CdZnNBr (R3m)
functional: revPBE+D3(BJ)
conventional cell volume (hexagonal axes, 12 atoms): 195.8 Å³
volume per atom: 16.32 Å³

CaPd2Ge2 (I4/mmm)
functional: PET-OMAD-S (machine-learned potential)
conventional cell volume: 183.7 Å³
number of formula units Z: 2

Cu2ZnHfO4 (P-3m1)
functional: MACE-MPA-0 (machine-learned potential)
conventional cell volume (8 atoms): 104.9 Å³

C12H8AgN5O3 (C2)
functional: rVV10
conventional cell volume (Z = 2): 627.0 Å³

CsPbBr3 (I4/mcm)
functional: SevenNet-0 (machine-learned potential)
conventional cell volume (Z = 4): 840.3 Å³

TiWCN (R3m)
functional: DFT-PBE
conventional cell volume (hexagonal axes): 122.1 Å³
number of formula units Z: 3

Mg2ZnHgS4 (P-42m)
functional: PBEsol+U
conventional cell volume: 176.3 Å³
number of formula units Z: 1

Sc3Pd2Au (P4/mmm)
functional: DFT-PBEsol
conventional cell volume: 107.5 Å³
number of formula units Z: 1

Cd2Mg4Se3Te3 (P3m1)
functional: DFT-PBEsol
conventional cell volume (Z = 1): 361.4 Å³
volume per atom: 30.12 Å³

Sr2HfSnO6 (I4/m)
functional: TPSS
conventional cell volume: 272.7 Å³
number of formula units Z: 2

PtGe2Te2S2 (C2/m)
functional: r²SCAN+rVV10
conventional cell volume: 331.2 Å³
number of atoms in the cell: 14

Sr2OTe (I-42d)
functional: DFT-r2SCAN
conventional cell volume: 460.6 Å³
number of formula units Z: 4

GaAlN2 (Cm)
functional: DFT-PBE
conventional cell volume (24 atoms): 268.6 Å³

ordered Rb0.5Li0.5CuBr2 (I222)
functional: HSEsol
conventional cell volume: 459.8 Å³
number of atoms in the cell: 16

LuB2C2 (P4/mbm)
functional: PET-MAD-S 1.6 (machine-learned potential)
conventional cell volume: 97.65 Å³
number of formula units Z: 2

AgBS2 (I-42d)
functional: DFT-PBE
conventional cell volume (Z = 4): 261.2 Å³

Pd2AuZn (P4/mmm)
functional: DFT-r2SCAN
conventional cell volume: 60.22 Å³
number of formula units Z: 1

TiTa2Al2 (P4/mbm)
functional: r²SCAN+SOC
conventional cell volume (Z = 2): 167.5 Å³
volume per atom: 16.75 Å³

HfPd2 (I4/mmm)
functional: mBEEF
conventional cell volume: 98.89 Å³
number of formula units Z: 2
volume per atom: 16.48 Å³

CdZn2O3 (P63mc)
functional: DFT-r2SCAN
conventional cell volume (12 atoms): 158.0 Å³

Ba4Si3Ge9 (Cm)
functional: DFT-PBEsol
conventional cell volume: 730.3 Å³
number of formula units Z: 2

Ga3S4 (C2/m)
functional: rev-vdW-DF2
conventional cell volume: 261.7 Å³
number of formula units Z: 2

LiAgPuF6 (P-31c)
functional: r²SCAN+U
conventional cell volume (18 atoms): 267.8 Å³

LaPtAlGe (Cmcm)
functional: DFT-r2SCAN
conventional cell volume (16 atoms): 336.9 Å³
volume per atom: 21.06 Å³

CoV2O4 spinel
functional: DFT-r2SCAN
conventional cell volume: 581.3 Å³
number of formula units Z: 8

BaPdBr6 (R-3)
functional: rev-vdW-DF2
conventional cell volume (hexagonal axes, Z = 3): 692.9 Å³

Sr2ZrRuO6 (P4/mcc)
functional: SevenNet-0 (machine-learned potential)
conventional cell volume (Z = 2): 270.6 Å³

Ni2Fe3Cr(PO4)6 (R3)
functional: r²SCAN+U
conventional cell volume (hexagonal axes, Z = 3): 1274 Å³

half-Heusler ScAuSn (F-43m)
functional: r²SCAN+rVV10
conventional cell volume (12 atoms): 267.0 Å³
volume per atom: 22.25 Å³

RuRh2Pt6 (C2/m)
functional: DFT-PBEsol
conventional cell volume (18 atoms): 260.8 Å³
volume per atom: 14.49 Å³

chrysoberyl (beryllium aluminum oxide)
functional: PBE0
conventional cell volume: 226.8 Å³
number of atoms in the cell: 28

V2MoGe2 (P4/mbm)
functional: DFT-r2SCAN
conventional cell volume (10 atoms): 143.5 Å³
volume per atom: 14.35 Å³